Simulation summary

crystal  symmetry  case  measured  method  remark  result
Mg$_7$Sr$_6$H$_{26}$  #12  (001)-oriented surface, 2 H termination above 2 Mg and, on the other side, Sr termination above 2 H  -  r²SCAN  -  mean surface energy 0.60 J/m²; filled surface states above valence top 0.16 eV; mean tensile surface stress averaged over directions 0.2 N/m
ZrBi$_2$CaO$_6$  #146  electron transport  -  HSE06+SOC  -  Seebeck coefficient at 300 K (doping 1e+18 per cm³) -573 μV/K; Seebeck coefficient at 300 K (doping 1e+19 per cm³) -376 μV/K; Seebeck coefficient at 300 K (doping 1e+20 per cm³) -186 μV/K; Seebeck coefficient at 300 K (doping 1e+21 per cm³) -50 μV/K
Lu6MgPt7  R-3  (07-72) surface  -  r²SCAN  -  work function 3.44 eV
MgCdS2  P-4m2  -  -  HSE  -  calculated least direct gap 3.01 eV; calculated band gap with spin-orbit coupling 2.99 eV
CaMg5Au6  P2/m  -  -  r²SCAN  -  mean Bader charge (Ca) 1.38 e; mean Bader charge (Mg) 1.61 e; mean Bader charge (Au) -1.57 e
BaGdSi4N7  P63mc  -  -  r²SCAN  -  volume 12.2 Å³/atom
C18H34N4O6  P-1  -  -  HSE  -  calculated least direct gap 4.93 eV; calculated band gap with spin-orbit coupling 4.93 eV
FeCu3  Cmcm  -  -  r²SCAN  -  net magnetic moment 0.00 μB/atom
BeNaSb  #194  electron transport  -  r2SCAN+SOC  The undoped crystal's own electrons and holes change the coefficient by 10 μV/K or more up to 10¹⁸ per cm³ at 900 K, and the second set's often at heavier doping and lower temperature too. Those values hang on the gap, and on giving electrons and holes the same relaxation time. r2SCAN usually makes a gap too narrow. HSE06 gives these bands a gap of 1.27 eV  Seebeck coefficient at 900 K (doping 1e+18 per cm³) -623 μV/K; Seebeck coefficient at 900 K (doping 1e+19 per cm³) -546 μV/K; Seebeck coefficient at 900 K (doping 1e+20 per cm³) -350 μV/K; Seebeck coefficient at 900 K (doping 1e+21 per cm³) -165 μV/K
GaPtSr$_2$  #11  -  -  r²SCAN  -  net magnetic moment 0.08 μB/atom
Ga$_2$InNaCl$_8$  #147  -  -  r2SCAN+rVV10  -  mean Bader charge (Na) 0.88 e; mean Bader charge (In) 0.85 e; mean Bader charge (Ga) 1.65 e; mean Bader charge (Cl) -0.63 e
inverse perovskite Er$_{3}$InN  -  -  -  r²SCAN  -  field gradient Vzz (In) 0.00 ×10²¹ V/m²; field gradient Vzz (N) 0.00 ×10²¹ V/m²
IrNiSc$_2$  #123  -  -  r²SCAN  -  quadrupole coupling size (Ni) 1.17 MHz; highest NQR line (Ni) 0.586 MHz
Pa$_2$Y$_5$O$_{12}$  #12  -  -  r2SCAN shifted to the HSE06 gap  -  calculated onset above band gap 0.01 eV; onset of direct absorption at 10 per μm 1.71 eV; efficiency of an ideal solar cell 0.5 μm thick by direct absorption 20.5 %
Rh$_2$UGe$_2$  #139  ε_[100] = +2.4%, uniaxial  unstrained Rh2UGe2 (phase not stated): band gap 0 eV (a metal, no gap)  r²SCAN  -  calculated band gap 0.00 eV
glassy Te$_{0.57}$Ge$_{0.3}$Se$_{0.13}$  -  -  -  r2SCAN+rVV10  a learned potential made the glass; this method failed its lab check; its conductivities tend to be low  Allen-Feldman thermal conductivity at 300 K 0.133 W/(m K); thermal diffusivity at 300 K 0.110 mm²/s
ZnAg$_{14}$Cu  #38  -  -  r²SCAN  -  states at the Fermi level 0.29 per eV per atom
Sr$_6$SeS$_5$  #12  N-on-S substitution, Wyck. 4h, x/a = 0, y/b = 0.17, z/c = 0.5  -  r2SCAN+rVV10 with HSE06 band edges  -  emission width at 300 K (hole capture at charge -1) 0.47 eV
HZO  #65  In-on-Zr substitution  -  DD-RSH-CAM  further charges may be stable  transition level above valence band (+1/0) 0.77 eV; transition level below conduction band (+1/0) 5.68 eV; transition level above valence band (0/-1) 1.41 eV; transition level below conduction band (0/-1) 5.04 eV
SnTa$_8$  #139  -  -  r²SCAN  elastically unstable  density 15.7 g/cm³
Al$_3$MgBa  #119  -  -  SevenNet-l3i5 (machine-learned potential)  -  lowest optical phonon at the zone centre (negative if imaginary) 85.05 cm⁻¹
Ca2Rh4GaSn3  P-4m2  -  -  r²SCAN  -  colour CIELAB (L*) 80; colour CIELAB (a*) 1; colour CIELAB (b*) 5; colour CIELAB (C*) 5
glassy silicon scandium oxynitride (Sc/(Si+Sc) = 0.11, N/(N+O) = 0.22)  -  -  -  a learned potential  -  density 2.559 g/cm³; number density 74.148 atoms/nm³; mean coordination of the cations 4.127
Pr$_6$Si$_4$S$_{17}$  #2  -  -  r2SCAN shifted to the HSE06 gap  -  refractive index at long wavelengths 2.38; electronic permittivity 5.68; refractive index at 589 nm 2.50; birefringence at long wavelengths 0.053; birefringence at 589 nm 0.062; Abbe number 16